Ga2TeSe [P-6m2] | PET-OMat-S+D3(BJ) (machine-learned potential) | unit cell volume: 217.5 Å³ | number of atoms in the cell: 8
GaAl3O6 [Cm] | DFT-r2SCAN | unit cell volume: 192.2 Å³ | number of formula units Z: 2 | volume per atom: 9.610 Å³